Simulation summary

Within DFT-r2SCAN, rocksalt YTe is found to have a unit cell volume of 234.4 Å³ and a number of atoms in the cell of 8.
Within DFT-r2SCAN, AgYPo2 (space group Fd-3m) is found to have a unit cell volume (Z = 16) of 2018 Å³.